{"formula": "Sc₂MgGeP₄", "sg": "Pm, monoclinic", "xc": "r2SCAN+rVV10", "unit cell volume [Å³]": 1619, "number of formula units Z": 10}
{"formula": "TmAu₂", "sg": "I4/mmm, tetragonal", "xc": "r2SCAN meta-GGA", "unit cell volume (Z = 2) [Å³]": 120.1}
{"formula": "Ti₂ReCu₂H₂", "sg": "I4mm, tetragonal", "xc": "r2SCAN meta-GGA", "unit cell volume [Å³]": 150.9, "number of formula units Z": 2}
{"formula": "Ti₆HfNb₂In₃", "sg": "Cmmm, orthorhombic", "xc": "HSE12+SOC", "unit cell volume (24 atoms) [Å³]": 446.4}
{"formula": "Bi₂Fe₂O₅", "sg": "P-3, trigonal", "xc": "r2SCAN+U+rVV10", "unit cell volume (54 atoms) [Å³]": 751.7}
{"formula": "Zr₄C₂AsSe", "sg": "P-6m2, hexagonal", "xc": "DFT (PBEsol)", "unit cell volume (Z = 1) [Å³]": 128.2, "volume per atom [Å³]": 16.02}
{"formula": "Ge₃Si", "sg": "R3m, rhombohedral", "xc": "DFT (PBE)", "unit cell volume (hexagonal axes) [Å³]": 276.0, "number of formula units Z": 3}
{"formula": "MoNi₃Ag₄", "sg": "R3m, rhombohedral", "xc": "DFT (PBEsol)", "unit cell volume (hexagonal axes, 24 atoms) [Å³]": 340.5}
{"formula": "W3Mo2Si10", "sg": "C2/m", "xc": "DFT (PBEsol)", "unit cell volume [Å³]": 400.3, "number of atoms in the cell": 30}
{"formula": "Sn₃GeO₈", "sg": "R-3, rhombohedral", "xc": "DFT-LDA", "unit cell volume (hexagonal axes) [Å³]": 365.8, "number of formula units Z": 3, "volume per atom [Å³]": 10.16}
{"formula": "WReSSe₃", "sg": "Pmn2₁, orthorhombic", "xc": "vdW-DF3-opt1", "unit cell volume (12 atoms) [Å³]": 233.7}
{"formula": "Hf", "sg": "Cmcm", "xc": "PET-OMat-S (machine-learned potential)", "unit cell volume [Å³]": 89.63, "number of atoms in the cell": 4}
{"formula": "VInPF₆", "sg": "P3, trigonal", "xc": "HSE06 hybrid DFT", "unit cell volume (Z = 1) [Å³]": 212.5}
{"formula": "LaBiCu₂O₄", "sg": "P-3m1, trigonal", "xc": "HSE06 hybrid DFT", "unit cell volume [Å³]": 141.2, "number of atoms in the cell": 8}
{"formula": "Mo₂WAl", "sg": "P4/mmm, tetragonal", "xc": "DFT (PBEsol)", "unit cell volume [Å³]": 60.82, "number of atoms in the cell": 4}
{"formula": "ZrAsP", "sg": "Pnma, orthorhombic", "xc": "r2SCAN meta-GGA", "unit cell volume [Å³]": 217.8, "number of atoms in the cell": 12, "volume per atom [Å³]": 18.15}